DFT results

B5Bi2As2Sb (R3m) | DFT (r2SCAN) | unit cell volume (hexagonal axes): 518.5 Å³ | number of atoms in the cell: 30 | volume per atom: 17.28 Å³
MgZrO3 (magnesium zirconate) (R-3) | rigid-ion Morse (force field) | unit cell volume (hexagonal axes, Z = 6): 358.7 Å³ | volume per atom: 11.96 Å³
Sr2PtAuAl12 (I4/mmm) | DFT (PBEsol) | unit cell volume (Z = 2): 638.0 Å³
Co7Al (Fm-3m) | DFT (r2SCAN) | unit cell volume (Z = 4): 355.4 Å³
Ge3Si2C3 (P3m1) | rev-vdW-DF2 | unit cell volume: 115.9 Å³ | number of atoms in the cell: 8
CsRb2MgCl5 (Immm) | DFT (PBEsol) | unit cell volume: 555.6 Å³ | number of formula units Z: 2
LiCa3OsO6 (R-3c) | B3LYP | unit cell volume (hexagonal axes): 823.0 Å³ | number of formula units Z: 6 | volume per atom: 12.47 Å³
Si5C7 (Cm) | DFT (r2SCAN) | unit cell volume: 252.0 Å³ | number of formula units Z: 2
Ru2NiCu (R-3m) | DFT (r2SCAN) | unit cell volume (hexagonal axes): 149.5 Å³ | number of formula units Z: 3
Na2GeS3 (P21/c) | DFT (r2SCAN) | unit cell volume: 562.8 Å³ | number of formula units Z: 4
BiTeS (C2/m) | DFT (PBEsol) | unit cell volume: 361.8 Å³ | number of atoms in the cell: 12
MgSi2B2 (P-3m1) | DFT-LDA | unit cell volume (Z = 1): 58.50 Å³
Zn2Sc2S5 (Cm) | r2SCAN+rVV10 | unit cell volume (108 atoms): 2193 Å³
AuCu3-type YTl3 (Pm-3m) | MACE-MPA-0 (machine-learned potential) | unit cell volume: 109.1 Å³ | number of formula units Z: 1 | volume per atom: 27.28 Å³
Y2ScH3I6 (Cm) | rVV10 | unit cell volume (Z = 2): 622.8 Å³ | volume per atom: 25.95 Å³
YZrRh2 (Fm-3m) | DFT (r2SCAN) | unit cell volume (Z = 4): 299.5 Å³
TiN (titanium nitride) | PET-MAD-S 1.6 (machine-learned potential) | unit cell volume: 76.31 Å³ | number of formula units Z: 4
Ni3CrMo2O12 (P-1) | r2SCAN+D4 | unit cell volume (Z = 2): 431.3 Å³
H2MnO2 (C2/m) | rev-vdW-DF2 | unit cell volume: 87.79 Å³ | number of formula units Z: 2
Sc2InAl2N5 (R-3m) | PET-MAD-S 1.6 (machine-learned potential) | unit cell volume (hexagonal axes): 309.4 Å³ | number of formula units Z: 3
TaRuGe (P-6m2) | DFT (r2SCAN) | unit cell volume: 45.87 Å³ | number of formula units Z: 1
HfTaSi2 (R-3m) | DFT (PBEsol) | unit cell volume (hexagonal axes, 12 atoms): 210.4 Å³
Hg3SeS2 (Cc) | vdW-DF-cx | unit cell volume: 644.4 Å³ | number of atoms in the cell: 24 | volume per atom: 26.85 Å³
Hf2InC (hafnium indium carbide) (R3m) | DFT (r2SCAN) | unit cell volume (hexagonal axes): 211.3 Å³ | number of formula units Z: 3 | volume per atom: 17.61 Å³